DFT results

Q: What does r2SCAN give for Ir13Nb5Pd2 (P4/mmm)?
A: The cell volume V is 297.8 Å³ and the number of atoms in the cell is 20.

Q: What does r2SCAN give for F6MgRa2 (Fm-3m)?
A: The cell volume V is 572.0 Å³, the number of formula units Z is 4 and the volume per atom is 15.89 Å³.

Task: estimate the PBEsol result for CdTiBi2 (R-3m).
Answer: cell volume V (hexagonal axes, 12 atoms) 301.6 Å³ and volume per atom 25.13 Å³

Q: What does r2SCAN give for CoOsRe3 (Pmma)?
A: The cell volume V (20 atoms) is 275.0 Å³.

Q: What does SOGGA give for BaO6Ta2 (P4/mmm)?
A: The cell volume V is 126.0 Å³ and the number of atoms in the cell is 9.

Q: What does r²SCAN+rVV10 give for Ga2KTe3Tl (P2/m)?
A: The cell volume V is 937.7 Å³ and the number of formula units Z is 4.

Q: What does LDA give for HfZr2N3 (P-3m1)?
A: The cell volume V (6 atoms) is 68.76 Å³.

Task: estimate the PBEsol result for AgGa2LiS4 (I-4).
Answer: cell volume V 325.2 Å³ and number of atoms in the cell 16

Q: What does r²SCAN+SOC give for As3Ga4N (Amm2)?
A: The cell volume V (16 atoms) is 313.8 Å³ and the volume per atom is 19.61 Å³.

Q: What does PBEsol give for Cd3HgS4 (Cm)?
A: The cell volume V is 399.9 Å³, the number of formula units Z is 2 and the volume per atom is 25.00 Å³.

Task: estimate the SevenNet-l3i5 (machine-learned potential) result for LaO6RbTi2 (P4/mmm).
Answer: cell volume V 124.6 Å³ and number of formula units Z 1

Q: What does PBEsol+D3(BJ) give for AsBa3BiS8 (P3m1)?
A: The cell volume V (Z = 1) is 338.1 Å³.

Q: What does LDA give for Ga2Te5 (I4/m)?
A: The cell volume V (14 atoms) is 419.3 Å³ and the volume per atom is 29.95 Å³.

Q: What does CHGNet 0.3.0 (machine-learned potential) give for rutile F2Mn (P4_2/mnm) (remark: not the ground state)?
A: The cell volume V (6 atoms) is 82.37 Å³ and the volume per atom is 13.73 Å³.

Task: estimate the revTPSS result for AlGa2InO6 (R3).
Answer: cell volume V (hexagonal axes) 308.3 Å³ and number of formula units Z 3

Task: estimate the optB88-vdW result for AuC2K (P4_2/mmc).
Answer: cell volume V (8 atoms) 198.0 Å³

Task: estimate the HSE06 result for HfAu4Zn (Cmmm).
Answer: cell volume V (12 atoms) 210.3 Å³

Task: estimate the r2SCAN result for Yb2Ag3RuSi4 (C222).
Answer: cell volume V 356.4 Å³ and number of atoms in the cell 20

Task: estimate the HSE06 result for BiCl6Cs2Tl (Fm-3m).
Answer: cell volume V (40 atoms) 1528 Å³

Q: What does rev-vdW-DF2 give for Ge2Te3 (R-3m)?
A: The cell volume V (hexagonal axes, 15 atoms) is 409.1 Å³.

Q: What does MACE-MPA-0+D3(BJ) (machine-learned potential) give for AlGa2LuO6 (R3)?
A: The cell volume V (hexagonal axes) is 306.5 Å³ and the number of formula units Z is 3.

Q: What does r2SCAN give for BaCrPuN4 (P-1)?
A: The cell volume V is 227.1 Å³ and the number of atoms in the cell is 14.

Task: estimate the rigid-ion Morse (force field) result for triclinic CaGe2O5 (remark: doubtful).
Answer: cell volume V 189.1 Å³, number of formula units Z 2 and volume per atom 11.82 Å³

Task: estimate the r²SCAN+rVV10 result for CdCl2I2Rb2 (I4/mmm).
Answer: cell volume V 493.5 Å³ and number of formula units Z 2